Simulation summary

Q: What does r²SCAN+rVV10 give for Si9O16(OH)4 in I-4?
A: The volume of the conventional unit cell (66 atoms) is 900.2 Å³ and the volume per atom is 13.64 Å³.

Q: What does r²SCAN give for K2CoO2 in P21/c?
A: The unit cell volume (Z = 4) is 375.6 Å³.

Task: estimate the MACE-MPA-0 (machine-learned potential) result for face-centered cubic Ir.
Answer: volume of the conventional unit cell 57.37 Å³ and number of atoms in the cell 4

Q: What does r²SCAN+rVV10 give for C9H4BrN3S2 in P21/c?
A: The unit cell volume is 971.3 Å³ and the number of formula units Z is 4.

Q: What does MACE-MPA-0+D3(BJ) (machine-learned potential) give for MgZnS2 in P-4m2?
A: The unit cell volume is 167.1 Å³ and the number of formula units Z is 2.

Task: estimate the GGA-PBEsol result for TaNb2Mo2W in C2/m.
Answer: volume of the unit cell (24 atoms) 392.3 Å³ and volume per atom 16.35 Å³

Task: estimate the r²SCAN result for Na3Ge3TaSi2O14 in P1.
Answer: unit cell volume 275.5 Å³, number of formula units Z 1 and volume per atom 11.98 Å³

Q: What does GGA-PBEsol give for SrZn2As2 in I4/mmm?
A: The conventional cell volume is 210.3 Å³ and the number of formula units Z is 2.